| Compound | Space group | Theory | Result |
|---|---|---|---|
| C11H8Cl2N2OZn | C2/c, monoclinic | r2SCAN+rVV10 | hole effective mass m_h* at 4° from [001] 2.5 mₑ; m*_h,b 4.9 mₑ; hole effective mass at 4° from the normal to the bc plane 13 mₑ |
| ordered ZnTe0.8Se0.2 | P3m1, trigonal | r2SCAN+rVV10 | m_h (∥ ab) 0.56 mₑ |